Calculated properties

DFT (PBEsol) predicts that Sr2ZrPtO6 (space group I4/m) has a unit-cell volume (Z = 2) of 257.6 Å³.